Computed values

Q: What does PBEsol on HSE06 bands + SOC give for trigonal ordered MgS0.5Te0.5 in #156 (remark: doubtful)?
A: The mobility of holes in the c direction at 300 K is 1.336 cm2/V·s.

Q: What does PBEsol on HSE06 bands + SOC give for 2H-WTe2?
A: The mobility of holes in the c direction at 300 K is 182.9 cm2/V·s.